First-principles data

Task: estimate the PBEsol result for In5As2Sb3 (space group Imm2).
Answer: wavenumber of the lowest-lying optical phonon at the Brillouin zone centre (negative if imaginary) 34.33 cm^-1

Q: What does r2SCAN+SOC give for SrCuScTe2Se (space group Cmcm)?
A: The valence-band spin splitting is 0.00 meV, the valence-band spin-splitting coefficient α is 0.00 eV Å, the SOC-induced conduction-band spin splitting is 0.00 meV and the spin-splitting coefficient α for conduction electrons is 0.00 eV Å.

Q: What does r2SCAN give for FeCoB (space group Pnma)?
A: The E_f is -0.20 eV/atom.

Q: What does r2SCAN give for Cu2HgSiSSe3 (space group Cm)?
A: The ⟨d⟩ from the Hg site to its 4 NNs is 2.667 Å.

Q: What does r2SCAN+rVV10 with HSE06 band edges give for an As_Se center in rock-salt SrSe (space group Fm-3m)?
A: The free-to-bound emission linewidth at 300 K (electron capture in charge state 0) is 0.36 eV.

Task: estimate the r2SCAN+U result for NiIn2TiO6 (space group R3).
Answer: E_hull 48 meV/atom and theoretical density 6.34 g/cm3

Q: What does LDA (VWN) give for cubic PbVO3 (same cell size and shape as BaVO3)?
A: The magnetic moment per atom is 0.07 μB/atom.

Task: estimate the r2SCAN with HSE06 band edges result for C on O's site in Pb2B2O5 (space group P1) (site 1a at 0.9 0.43 0.41) (remark: further charges may be stable).
Answer: (0/2-) level relative to the valence band maximum 2.48 eV and (0/2-) level's depth below the conduction band minimum 1.28 eV

Task: estimate the r2SCAN+rVV10 result for Cr9Te (space group P4/nmm) (remark: the magnetic order is undecided).
Answer: magnetic moment per atom 0.40 μB/atom

Task: estimate the r2SCAN result for the Cd2OS (0 1 0) surface (space group Cm) (9.7 Å thick layer).
Answer: conduction band minimum below the vacuum level 4.65 eV

Q: What does r2SCAN give for LaWBO6 (space group P2_1)?
A: The band-gap shift per unit pressure is -24.5 meV/GPa, the calculated V(dE_g/dV) is 2.75 eV, the calculated dE_g^dir/d ln V is 2.45 eV and the K is 112 GPa.

Q: What does r2SCAN give for CuAl2Cr3Se8 (space group R3m)?
A: The Cu-projected ⟨ω_ph⟩ is 126 cm^-1, the Al-projected ⟨ω_ph⟩ is 278 cm^-1, the Cr-projected ⟨ω_ph⟩ is 226 cm^-1 and the Se-projected ⟨ω_ph⟩ is 161 cm^-1.

Task: estimate the r2SCAN+rVV10 result for Th2Se3 (space group R-3m).
Answer: incompressibility 37 GPa

Task: estimate the r2SCAN result for Ag8SiS6 (space group Pmn21).
Answer: electric field gradient V_zz at Si 0.67 ×10²¹ V/m² and η_Q(Si) 0.28

Task: estimate the r2SCAN result for La2MgCu (space group P4/mmm).
Answer: La 5d PDOS at E_F (states/eV/La atom) 1.64, La 4f PDOS at E_F (states/eV/La atom) 0.13 and Cu 3d PDOS at E_F (states/eV/Cu atom) 0.23

Q: What does r2SCAN+U give for Sr3Ti2NbO9 (space group P-3m1)?
A: The mean atomic volume is 12.4 Å^3/atom.

Q: What does r2SCAN+SOC give for negative charge carriers (e⁻) in In2TeSe2 (space group C2/m) (remark: The undoped crystal's own electrons and holes change the coefficient by 10 μV/K or more up to 10¹⁹ per cm³ at 900 K, and the second set's often at heavier doping and lower temperature too. Those values hang on the gap, and on giving electrons and holes the same relaxation time. r2SCAN usually makes a gap too narrow. HSE06 gives these bands a gap of 0.91 eV)?
A: The peak relaxation-time-normalized power factor at 300 K is 15 ×10¹⁰ W/(m K² s), the peak relaxation-time-normalized power factor at 600 K is 36 ×10¹⁰ W/(m K² s) and the peak relaxation-time-normalized power factor at 900 K is 51 ×10¹⁰ W/(m K² s).

Q: What does rev-vdW-DF2 give for AsTe2 (space group C2/m)?
A: The lattice parameter a is 17.52 Å, the lattice constant b is 4.134 Å, the c lattice constant is 12.92 Å, the theoretical density is 5.965 g/cm3, the avg. NN distance r_NN is 2.720 Å and the ∠(a, c) of the conventional cell is 128.2 degrees.

Task: estimate the r2SCAN result for ThRuIn (space group C2/m).
Answer: bare intraband plasma frequency ħω_p 2.90 eV, smallest principal value of unscreened ħω_p 2.57 eV, energy of the lowest plasmon mode 14.58 eV, solar-weighted absorptance of an optically thick sample 46 %, daylight transmittance of a 10 nm film 22 % and width of the hyperbolic region 0.00 eV

Task: estimate the r2SCAN+rVV10 result for MnCr4Te8 (space group R-3m).
Answer: electric field gradient V_zz at Mn 0.51 ×10²¹ V/m², η_Q(Mn) 0.00, Mn quadrupolar coupling constant C_Q (absolute value) 4.11 MHz and highest nuclear quadrupole resonance frequency of manganese 1.23 MHz

Q: What does MACE-MPA-0 (machine-learned potential) give for B11 TiAg (space group P4/nmm) (shear strain of +2.4% between the [100] and [001] directions)?
A: The wavenumber of the lowest-lying optical phonon at the Brillouin zone centre (negative if imaginary) is 83.41 cm^-1.

Q: What does HSE06+SOC give for hole carriers in Na2B2O4(OH)4·6H2O (space group P-1) (remark: The holes are so heavy that they may hop rather than move in bands, which the calculation assumes)?
A: The Seebeck coefficient S at T = 300 K and doping concentration 1e+18 cm⁻³ is 758 uV/K, the Seebeck coefficient S at T = 300 K and doping concentration 1e+19 cm⁻³ is 559 uV/K, the Seebeck coefficient S at T = 300 K and doping concentration 1e+20 cm⁻³ is 360 uV/K and the Seebeck coefficient S at T = 300 K and doping concentration 1e+21 cm⁻³ is 156 uV/K.

Task: estimate the r2SCAN result for CaGd4ON4 (space group I4/m).
Answer: T_C 30 K, mean-field ordering temperature 40 K, Curie-Weiss temperature θ_CW 40 K, energy span of the magnon dispersion 4.7 meV, magnon stiffness 5.9 meV Å² and exchange stiffness constant 0.44 pJ/m

Q: What does PBEsol give for TaW2Ti (space group C2/m) (remark: without LO-TO splitting)?
A: The maximum zone-center phonon frequency (no LO-TO splitting) is 257 cm^-1.

Task: estimate the r2SCAN result for BaTiNb2O8 (space group C2/m).
Answer: mean atomic volume 16.6 Å^3/atom

Task: estimate the r2SCAN+rVV10 result for C16H14Ag4I5N (space group Pc).
Answer: m*_DOS,h 5.3 m0, N_V (300 K) 3.1e+20 per cm³ and energy separation ΔE to the next valence band 0.00 eV

Q: What does DD-RSH-CAM give for a Ge_Nb center in ζ-Nb2O5?
A: The (0/-) level's depth below the conduction band minimum is 2.54 eV.

Task: estimate the r2SCAN result for Sr2RhIrIn4 (space group Amm2).
Answer: E_f -0.56 eV/atom

Q: What does HSE06 give for the C_N–Mg_B center in cubic BN?
A: The M_tot (q = +1) is 1 μ_B, the M_tot (q = 0) is 0 μ_B, the M_tot (q = -1) is 1 μ_B and the M_tot (q = -2) is 0 μ_B.

Q: What does r2SCAN+rVV10 with HSE06 band edges give for BaSrTi2O6(100) [I4mm] [perovskite (110)] on BAs(110) [F-43m]?
A: The valence-band edge of BaSrTi2O6 above that of BAs is -3.18 eV and the conduction-band edge of BaSrTi2O6 above that of BAs is -1.63 eV.

Q: What does r2SCAN+rVV10 give for Na2ZnSe2 (space group Ibam)?
A: The E_f is -1.10 eV/atom.

Q: What does OFR2 give for Sn2As2Te5 (space group Cm) (same cell size and shape as Sn2Sb2Te5)?
A: The calculated energy gap is 0.00 eV.